DFT results

Crystal, Space group, Functional, Remark, net magnetization [μB per atom]
YLiSe2, R-3m, r²SCAN+rVV10, -, 0.00
UB2O6, C2/c, HSE06+D3, -, 0.00
thorium(IV) silicate, I4_1/a, PBE, -, 0.00
AlMoLiSi, F-43m, r2SCAN, -, 0.00
strontium nickelate, Pm-3m, r2SCAN, -, 0.24
CuGaCl4, P-42c, HSE06+D3, -, 0.00
Sn4Ba, I-4m2, r2SCAN, -, 0.00
Tm3Ag7In2, P-3m1, PBE, 4f moments left out, 0.00